Compound & Space group & Case & Method & Remark & Result \\
\hline
monoclinic Tl$_{2}$AlPu$_{3}$O$_{12}$ & No. 12 & - & r2SCAN+U & - & Pu 6d orbital occupancy per atom 1.6; occupied Pu 6d band centre relative to the VBM -3.63 eV; Pu 5f orbital occupancy per atom 4.8; occupied Pu 5f band centre relative to the VBM -1.68 eV; O 2p orbital occupancy per atom 4.5; occupied O 2p band centre relative to the VBM -2.50 eV \\
TiRh2Ge2 & I4/mmm & +1% biaxial strain in the (001) plane & r2SCAN+rVV10 & - & average DOS within approximately ±0.2 eV of the Fermi level 0.567 states/eV per atom \\
Mo3S4SeTe & Cm & - & LDA & - & cell volume per atom 18.8 Å3/atom \\
K3Sc2USe6 & C2/m & - & r2SCAN+rVV10 & - & Se 4p orbital occupancy per atom 4.9; occupied Se 4p band centre relative to the VBM -3.37 eV \\
tetragonal Ti$_{3}$VPd$_{12}$ & No. 123 & - & r²SCAN & - & DOS at E$_{F}$ 0.20 per eV per atom \\
BiMgPuO6 & P-31c & - & r²SCAN & - & m*$_{DOS}$ (electrons) 2.0 m_0; conduction band effective density of states N$_{c}$ at 300 K 7.1e+19 per cm³; spacing of the two lowest conduction bands in the spin channel of the CBM 0.10 eV; hole eff. mass 2.1 m_0; hole density-of-states effective mass 4.2 m_0; effective density of states for holes at T = 300 K 2.1e+20 per cm³ \\
orthorhombic GdCuO$_{3}$ & No. 62 & - & r2SCAN shifted to the HSE06 gap & - & calculated offset of the absorption onset above the band gap 0.17 eV; energy at which direct absorption first reaches 10 per micrometre 1.91 eV; linear absorption coefficient (direct transitions, 589 nm) 21 per μm; theoretical maximum power conversion efficiency of a 0.5 μm thick solar cell from direct absorption 26.7 % \\
trigonal SiC (carborundum) & No. 156 & C monovacancy (VC), Wyckoff 1c, x = 2/3, y = 1/3, z = 0.95, under growth conditions that most favour this defect & r2SCAN with HSE06 band edges & - & formation energy (charge +2, Fermi level at VBM) 0.75 eV; formation energy (charge +1, Fermi level at VBM) 2.38 eV; formation energy (charge 0, Fermi level at VBM) 4.26 eV; formation energy (charge -1, Fermi level at VBM) 7.10 eV; formation energy (charge -2, Fermi level at VBM) 10.00 eV \\
orthorhombic BaCa & No. 59 & using the BaSr cell parameters & GGA-PBEsol & - & average DOS within approximately ±0.2 eV of the Fermi level 1.437 states/eV per atom; mean Fermi velocity ⟨v$_{F}$⟩ 2.166 10⁵ m/s; direction-averaged ω$_{p}$ 1.854 eV; direction-averaged ρλ 39.01 10⁻¹⁶ Ω m² \\
Sr4As2O & I4/mmm & - & r2SCAN+rVV10 shifted to the HSE06 gap & - & long-wavelength refractive index 2.58; optical dielectric constant 6.66; 589 nm refractive index 3.01; Δn (long-wavelength limit) 0.088; 589 nm birefringence 0.263; energy at which direct absorption first reaches 1 per micrometre 1.92 eV \\
rhombohedral Ni$_{2}$PdCu$_{3}$ & No. 166 & - & r²SCAN & - & Ni 3d orbital occupancy per atom 8.8; occupied Ni 3d band centre relative to E$_{F}$ -1.80 eV; Pd 4d orbital occupancy per atom 9.5; occupied Pd 4d band centre relative to E$_{F}$ -3.32 eV; Cu 3d orbital occupancy per atom 9.8; occupied Cu 3d band centre relative to E$_{F}$ -2.69 eV \\
trigonal BeZn$_{2}$Te$_{3}$ & No. 156 & at p = 1.5 GPa & LDA & doubtful: the result may owe much to the strain of another method's geometry & calculated min. direct gap 1.654 eV \\
Pt3Si & I4/mcm & - & r²SCAN & - & perceptual lightness L* 79; a* (CIELAB colour) -1; b* 4; chroma C* 4 \\
tetragonal Al$_{4}$C$_{2}$SeS & No. 82 & Cu atom occupying an Al lattice site (CuAl) & r2SCAN, against HSE06's band edges & - & donor ionization energy 1.85 eV; acceptor ionisation energy (E$_{A}$ − E$_{V}$) 1.29 eV; depth ΔE of the deepest defect level from the closer of E$_{c}$ and E$_{v}$ 1.00 eV; defect emission peak energy 1.04 eV; classical capture barrier height in the configuration coordinate diagram 1.07 eV \\
tetragonal Ag$_{15}$InAl$_{4}$ & No. 123 & - & r²SCAN & - & Re(ε) at 633 nm -18; ε$_{2}$ at 633 nm 13 \\
Tl2O & R-3m & - & r2SCAN + SOC & The undoped crystal's own electrons and holes change the coefficient by 10 μV/K or more up to 10¹⁸ per cm³ at 600 K and up to 10¹⁹ at 900 K, and the second set's often at heavier doping and lower temperature too. Those values, of which some even have their sign reversed, hang on the gap, and on giving electrons and holes the same relaxation time. r2SCAN usually makes a gap too narrow. HSE06 gives these bands a gap of 0.89 eV & thermoelectric power of the undoped crystal at 600 K with density-of-states scattering -579 μV K⁻¹; thermoelectric power of the undoped crystal at 900 K with density-of-states scattering -394 μV K⁻¹ \\